First-principles data

compound	space group	method	bulk modulus (Reuss bound) at 300 K calculated with r²SCAN [GPa]
Rh5CaAs2	Immm, No. 71	r²SCAN, Reuss's bound at 300 K	152.7
MgRh2P	Pnma	r²SCAN, Reuss's bound at 300 K	149.2
Zr5Hf3N8	R-3m, No. 166	r²SCAN, Reuss's bound at 300 K	258.6
FeSi-type RuSi	P2_13, No. 198	r²SCAN, Reuss's bound at 300 K	215.5
Co16Zr3Lu5	P-43m, No. 215	r²SCAN, Reuss's bound at 300 K	132.6
SrBaF4	P4/mmm, No. 123	r²SCAN, Reuss's bound at 300 K	61.6
TaMgN2	I4_1/amd, No. 141	r²SCAN, Reuss's bound at 300 K	247.3